DFT results

Crystal & Method & Remark & Ideal work of separation [J/m^2] \\
\hline
TaB(001) [Cmcm]/MgO(100) [Fm3̄m] junction & r2SCAN+rVV10 & this method failed a lab check: work of separation & 0.991 \\